Calculated properties

tetragonal strontium fluoride in P4$_2$/mnm by DFT (r2SCAN) -> cell volume V (Z = 2) 116.5 Å³
monoclinic Al$_2$B$_2$N$_3$As in Cm by DFT-PBEsol -> cell volume V 187.6 Å³, number of atoms in the cell 16
Ta3Nb3Pt2 in R32 by DFT (r2SCAN) -> cell volume V (hexagonal axes) 414.1 Å³, number of formula units Z 3
rhombohedral Zn$_2$Be$_2$MgSe$_5$ in R3m by PBEsol+D3(BJ) -> cell volume V (hexagonal axes) 606.6 Å³, number of formula units Z 3, volume per atom 20.22 Å³
tetragonal LiCsI$_2$ in P4/nmm by r2SCAN+D4 -> cell volume V 330.8 Å³, number of formula units Z 2
tetragonal CdNi$_6$Ta in P4/mmm by DFT-PBEsol -> cell volume V (Z = 1) 96.87 Å³, volume per atom 12.11 Å³
tetragonal AgY$_2$Mg in P4/mmm by DFT-PBEsol -> cell volume V 98.07 Å³, number of formula units Z 1
tetragonal ZnSr$_4$ in I4/m by optB88-vdW -> cell volume V 435.0 Å³, number of formula units Z 2, volume per atom 43.50 Å³